Simulation summary

r2SCAN gives Ta5AlSi2 [I4/mcm, No. 140] a mean Bader charge (Ta) of 0.53 e, a mean Bader charge (Al) of -0.09 e and a mean Bader charge (Si) of -1.27 e.

r2SCAN gives Ba2AgSi [Amm2, No. 38] a field gradient Vzz (Ag) of -18.3 ×10²¹ V/m², a field gradient's asymmetry (Ag) of 0.04, a field gradient Vzz (Si) of -1.82 ×10²¹ V/m² and a field gradient's asymmetry (Si) of 0.72.

HSE06 predicts that BaLaBiCuO5 [P4mm, No. 99] has a sizes of the largest moments within atomic spheres (Cu) of 0.69 μB.

r2SCAN predicts that Ru2GaB [Cmcm, No. 63] has a bulk modulus of 264 GPa.

r2SCAN+rVV10 predicts that La2In3Bi3 [Pmmm, No. 47] has a nearest neighbours (In–In) of 3.31 Å, a nearest neighbours (In–Bi) of 3.34 Å and a nearest neighbours (La–Bi) of 3.39 Å.

r2SCAN predicts that Rb2In3 [I4/mmm, No. 139] has a mean Bader charge (Rb) of 0.71 e and a mean Bader charge (In) of -0.48 e.

r2SCAN+rVV10 predicts that SrPbIn2I6 [R3, No. 146] has an electrons per atom (filled shells, Pb 6s) of 2.0, a band centre from the valence band top (filled shells, Pb 6s) of -7.53 eV, an electrons per atom (filled shells, Pb 6p) of 1.5, an electrons per atom (filled shells, In 5s) of 2.0, a band centre from the valence band top (filled shells, In 5s) of -2.68 eV and an electrons per atom (filled shells, In 5p) of 1.0.

r2SCAN+rVV10 gives C8H12CdN8O4 [P21/c, No. 14] an elastic constant (C44) of 11.1 GPa, an elastic constant (C55) of 30.4 GPa, an elastic constant (C66) of 7.0 GPa, an elastic constant (C15) of -18.2 GPa, an elastic constant (C25) of -3.6 GPa and an elastic constant (C35) of -47.7 GPa.

r2SCAN with spin–orbit coupling predicts that ordered Sr0.25Ca0.75Se [Cmmm, No. 65] has a valence split off energy of 0.40 eV, a valence spin splitting of 0.00 meV, a valence spin splitting coefficient α of 0.00 eV Å, a conduction spin splitting of 0.00 meV and a conduction spin splitting coefficient α of 0.00 eV Å.

r2SCAN+U+rVV10 gives Co2PuBr8 [C2/m, No. 12] an energy above hull of 103 meV/atom, a density of 4.86 g/cm³ and a formation energy with spin-orbit coupling of -0.991 eV/atom.

r2SCAN+rVV10 shifted to the HSE06 gap gives BaPb2Cl6 [P-31m, No. 162] a refractive index at 589 nm (across c) of 1.92 and a refractive index at 589 nm (along c) of 1.88.

r2SCAN+rVV10 shifted to the HSE06 gap predicts that RbMgInCl6 [P312, No. 149] has a refractive index at long wavelengths of 1.66, an electronic permittivity of 2.74, a refractive index at 589 nm of 1.68, a birefringence at long wavelengths of 0.012, a birefringence at 589 nm of 0.014 and a Abbe number of 41.

r2SCAN predicts that the (111) facet of Cu5Mo4O12 [C2/m, No. 12] has a surface energy of 0.86 J/m².

r2SCAN+D3(BJ)-ATM gives the (010) facet of NbW2Mo3 [Cmmm, No. 65] (d_slab = 14.2 Å) a surface energy of 4.49 J/m².

r2SCAN gives the (100) facet of Rb2CaCl2I2 [I4/mmm, No. 139] (d_slab = 13.3 Å) a surface electron affinity of 1.22 eV.

r2SCAN+rVV10 gives c-BN(100) with an orthorhombic Ta5B6(010) overlayer a shortest distance across of 1.48 Å.